Computed values

[DFT (r2SCAN)] rhombohedral NiTeSe₂ (R3̄m): magnitude of the spin contribution to the nickel magnetic moment in the presence of SOC = 0.69 μ_B